Computed values

Q: What does r²SCAN give for YScPdAg [P4mm]?
A: The wavelength at the reflectance minimum is 410 nm and the minimum reflectance of the dip is 25 %.

Q: What does r²SCAN give for ZrTiCoPd [P4mm]?
A: The wavelength at the reflectance minimum is 480 nm and the minimum reflectance of the dip is 46 %.

Task: estimate the r²SCAN result for SrHg2In2 [I4/mmm].
Answer: wavelength at the reflectance minimum 410 nm and minimum reflectance of the dip 58 %

Q: What does r²SCAN give for TiCrP [P-62m]?
A: The wavelength at the reflectance minimum is 550 nm and the minimum reflectance of the dip is 56 %.

Task: estimate the r²SCAN result for V3Cr2Fe [P4/mmm].
Answer: wavelength at the reflectance minimum 570 nm and minimum reflectance of the dip 52 %

Q: What does r²SCAN give for Mg8Au2Ga3 [Cmmm]?
A: The wavelength at the reflectance minimum is 420 nm and the minimum reflectance of the dip is 62 %.

Q: What does r²SCAN give for fcc aluminum?
A: The wavelength at the reflectance minimum is 710 nm and the minimum reflectance of the dip is 73 %.

Task: estimate the r²SCAN result for MgCo8 [I4/mmm].
Answer: wavelength at the reflectance minimum 420 nm and minimum reflectance of the dip 56 %

Task: estimate the r²SCAN result for Mg2RuRhAs2 [Ibam].
Answer: wavelength at the reflectance minimum 520 nm and minimum reflectance of the dip 36 %

Task: estimate the r²SCAN result for NaCl-type thorium mononitride.
Answer: wavelength at the reflectance minimum 420 nm and minimum reflectance of the dip 6 %

Task: estimate the r²SCAN result for Sc2Pd3In [P-3m1].
Answer: wavelength at the reflectance minimum 450 nm and minimum reflectance of the dip 30 %

Q: What does r²SCAN give for YPt4In4 [P63/mmc]?
A: The wavelength at the reflectance minimum is 400 nm and the minimum reflectance of the dip is 40 %.

Q: What does r²SCAN give for Sc2Ag3In3 [Pmmm]?
A: The wavelength at the reflectance minimum is 410 nm and the minimum reflectance of the dip is 41 %.

Task: estimate the r²SCAN result for TaRu2 [Cmmm].
Answer: wavelength at the reflectance minimum 610 nm and minimum reflectance of the dip 56 %

Task: estimate the r²SCAN result for Fe2Co2Al [R-3m].
Answer: wavelength at the reflectance minimum 450 nm and minimum reflectance of the dip 49 %

Task: estimate the r²SCAN result for ordered Hf0.25Zr0.75 [Pmmn].
Answer: wavelength at the reflectance minimum 740 nm and minimum reflectance of the dip 59 %

Task: estimate the r²SCAN result for calcium disilicide [P4332].
Answer: wavelength at the reflectance minimum 470 nm and minimum reflectance of the dip 47 %

Task: estimate the r²SCAN result for Y5Ir2Ag2 [Cmce].
Answer: wavelength at the reflectance minimum 400 nm and minimum reflectance of the dip 41 %

Q: What does r²SCAN give for HfCoRhIn [F-43m]?
A: The wavelength at the reflectance minimum is 600 nm and the minimum reflectance of the dip is 44 %.

Q: What does r²SCAN give for BaFeGa3 [Pm-3m]?
A: The wavelength at the reflectance minimum is 550 nm and the minimum reflectance of the dip is 49 %.

Task: estimate the r²SCAN result for CoGe2 [Cmce].
Answer: wavelength at the reflectance minimum 630 nm and minimum reflectance of the dip 42 %

Task: estimate the r²SCAN result for IrGe2 [C2/m].
Answer: wavelength at the reflectance minimum 700 nm and minimum reflectance of the dip 44 %

Q: What does r²SCAN give for CaAu2Ga2 [I4/mmm]?
A: The wavelength at the reflectance minimum is 390 nm and the minimum reflectance of the dip is 41 %.

Q: What does r²SCAN give for Zr5Ru6Ga [Immm]?
A: The wavelength at the reflectance minimum is 500 nm and the minimum reflectance of the dip is 49 %.